DFT results

According to r2SCAN, Ti4TaAl5 [P2/m] has a unit cell dimension a of 6.945 Å, a b-axis lattice constant of 2.817 Å and a cell parameter along the c axis of 8.630 Å.

According to r2SCAN, Nb₂IrAl₃ [P6₃/mmc, no. 194] has a ΔEf of -0.70 eV atom⁻¹.